Calculated properties

## Sr2Ag5Al5 [Pmmm]
r2SCAN results
density: 5.77 g/cm³
energy above competing phases: 5 meV/atom
cohesive energy: 3.28 eV/atom
states at Fermi level: 0.37 per eV per atom

## orthorhombic Mn2N [Pnnm, orthorhombic], +1% biaxial strain parallel to (001)
HSE06 results
largest spin moment on one atom: 3.328 μB
expt.: unstrained Mn2N (orthorhombic, Pbcn): ordered moment = 1.6 μB (for Mn, 120 K)

## CoFe6, (11-20)-oriented film, thickness ≈ 10 Å, indexed as {321} in the underlying cubic cell, Mn substituted for the outermost Fe
PBEsol results
magnetic moment: 2.39 μB per atom

## hexagonal Pr2O3
PBEsol results
formation energy: -3.31 eV per atom
expt.: formation enthalpy = -432.5 kcal/mol (hexagonal, 298 K)

## tetragonal Ni7GeSi6 [P4/mmm, tetragonal]
PBEsol results
density: 6.798 g/cm³
mean distance to the nearest neighbour: 2.411 Å
lattice constant a: 2.785 Å
lattice constant c: 20.53 Å
mean distance from the Ni site to its first shell of neighbours: 2.507 Å

## monoclinic Al2Te5 [C2/m, monoclinic], hole-type charge carriers
r2SCAN with spin–orbit coupling results
remark: The undoped crystal's own electrons and holes change the coefficient by 10 μV/K or more up to 10¹⁸ per cm³ at 900 K, and the second set's often at heavier doping and lower temperature too. Those values hang on the gap, and on giving electrons and holes the same relaxation time. r2SCAN usually makes a gap too narrow. HSE06 gives these bands a gap of 1.38 eV
highest power factor over relaxation time (300 K): 14 ×10¹⁰ W/(m K² s)
highest power factor over relaxation time (600 K): 29 ×10¹⁰ W/(m K² s)
highest power factor over relaxation time (900 K): 38 ×10¹⁰ W/(m K² s)

## C18H8N4Se2Te2 [P-1]
r2SCAN+rVV10 results
elastic constant (C11): 25.7 GPa
elastic constant (C12): 8.5 GPa
elastic constant (C13): 9.0 GPa
elastic constant (C22): 27.5 GPa
elastic constant (C23): 20.1 GPa
elastic constant (C33): 26.1 GPa

## rhombohedral ScLiCs2Cl6 [R-3m, rhombohedral], Cs vacancy defect, Wyckoff 6c, x = 0, y = 0, z = 0.29
r2SCAN+rVV10 with HSE06 band edges results
remark: further charges may be stable
emission width at 300 K (electron capture at charge 0): 0.75 eV

## hexagonal Rh3Y7(0001) surface [P63mc, hexagonal], 3 Y termination above 3 Y and 3 Rh and, on the other side, Y termination above 3 Rh
r2SCAN results
mean surface energy: 1.07 J/m²
mean tensile surface stress averaged over directions: 0.3 N/m

## orthorhombic AlCuLa2S5 [Cmc21, orthorhombic]
r2SCAN with spin–orbit coupling results
undoped Seebeck coefficient with scattering by density of states (900 K): -553 μV/K

## amorphous Ge31Sb16Se53
r2SCAN+rVV10 results
remark: a learned potential made the glass
mean Born charge (Ge): 2.24 e
mean Born charge (Sb): 2.50 e
mean Born charge (Se): -2.05 e

## orthorhombic Ir5Ru2Cr [Fmm2, orthorhombic]
r2SCAN results
field gradient Vzz (Cr): 0.59 ×10²¹ V/m²
field gradient's asymmetry (Cr): 0.84
quadrupole coupling size (Cr): 2.14 MHz
highest NQR line (Cr): 1.19 MHz